Q: What does r2SCAN give for Cu$_{2}$LaSi$_{2}$Y in P$\bar{3}$m1?
A: The C11 is 192 GPa, the C12 is 45.7 GPa, the C13 is 68.1 GPa, the C33 is 112 GPa, the C44 is 60.0 GPa and the C14 is 6.4 GPa.

Q: What does r2SCAN+rVV10 give for C$_{14}$H$_{12}$N$_{2}$O$_{3}$ in Cc?
A: The energy above the convex hull is 283 meV atom⁻¹, the E$_{coh}$ is 5.10 eV/atom and the density ρ is 1.50 g cm⁻³.